First-principles data

Task: estimate the DFT (PBEsol) result for AsCsLi4PRb in Pmm2.
Answer: unit-cell volume (8 atoms) 195.3 Å³

Q: What does r2SCAN meta-GGA give for sodium hydrosulfide in P21/m?
A: The cell volume V is 101.9 Å³ and the number of formula units Z is 2.

Task: estimate the PET-OMat-S (machine-learned potential) result for Ba2Cu3As2O2 in I4/mmm.
Answer: cell volume 337.3 Å³ and number of formula units Z 2

Q: What does MACE-MPA-0 (machine-learned potential) give for YSi2TaSe8 in I-4m2?
A: The conventional cell volume is 633.4 Å³ and the number of atoms in the cell is 24.